DFT results

r²SCAN run on (1110) Zn5SeS4 surface (space group I-4m2), terminated by Zn5SeS4 over Zn5SeS4 finished: calculated E_g(surface) = 2.43 eV
r²SCAN run on La3WO6(BO3) (space group P63), (11-20) surface, ending in La over La and 2 O finished: calculated E_g(surface) = 3.66 eV
r2SCAN+U run on ScMoF6 (space group Fm-3m), (110) surface, ending in half a plane of F over ScMoF2 finished: calculated E_g(surface) = 2.98 eV
r2SCAN+rVV10 run on (111) Pb2HF10P surface (space group P-1), terminated by 3 F over PbF finished: calculated E_g(surface) = 6.05 eV
r²SCAN run on (10-1) CrRbO3Cl surface (space group P21/c), terminated by Cl over half a plane of O and CrO finished: calculated E_g(surface) = 2.97 eV
r²SCAN run on (001) CuYCaSe3 surface (space group Cmcm), terminated by half a plane of CaCuSe over Se finished: calculated E_g(surface) = 0.81 eV
r²SCAN run on Sr3Ta2O8 (space group C2/c), (110) surface, ending in SrO2 over O finished: calculated E_g(surface) = 3.84 eV
r2SCAN+rVV10 run on (001) RbSb2 surface (space group C2/m), terminated by Sb over Rb finished: calculated E_g(surface) = 0.62 eV
r2SCAN+U run on FeGaF6 (space group R-3), (11-20) surface, ending in 2 F over F finished: calculated E_g(surface) = 2.77 eV